DFT results

r2SCAN+D3(BJ)-ATM run on CuAu-ordered CuInS2 finished: hole effective mass (harmonic mean over directions) = 0.235 m_0 [experimental value: CuInS2 (roquesite, I-42d): hole mass = 1.3 m_e (Hall effect)]
DFT-r2SCAN run on LaYLuAlO6 [R3] (remark: doubtful) finished: hole effective mass (harmonic mean over directions) = 1.716 m_0
r2SCAN+D3(BJ)-ATM run on BiSbO4 [P1, No. 1] (remark: doubtful) finished: hole effective mass (harmonic mean over directions) = 3.776 m_0
r2SCAN+D4 run on C8H8N18O8 [P-1, No. 2], -1% biaxial strain in the (001) plane finished: hole effective mass (harmonic mean over directions) = 5.017 m_0
DFT-r2SCAN run on Ba4SiGeO4Se4 [Pm, No. 6] (remark: doubtful) finished: hole effective mass (harmonic mean over directions) = 0.921 m_0
DFT-HSE06 run on Li2Si3O7 [Pbcm, No. 57], +0.8% uniaxial strain along [100] (remark: doubtful) finished: hole effective mass (harmonic mean over directions) = 4.226 m_0
DFT-PBEsol run on Mg5SSeTe3 [R3m, No. 160] finished: hole effective mass (harmonic mean over directions) = 0.497 m_0
DFT-r2SCAN run on Mg2AlGa3Te8 [C2, No. 5] finished: hole effective mass (harmonic mean over directions) = 0.360 m_0, mixing energy relative to MgGa2Te4 and MgAl2Te4 in the I-4 structure = 0.806 meV per atom